| compound | space group | system | functional | result |
|---|---|---|---|---|
| B2 LuHg | - | - | PBEsol + spin-orbit coupling | total e–ph coupling constant 0.47; partial λ of the lowest three phonon branches relative to λ_tot 67 %; T_c 0.38 K; T_c^aniso 0.39 K; T_c^McMillan 0.44 K; superconducting transition temperature from the Allen–Dynes formula 0.45 K |
| tetragonal CrMnPt6 | P4/mmm | -2% biaxial strain in the (110) plane | PBEsol | mean atomic volume 14.2 Å³/atom |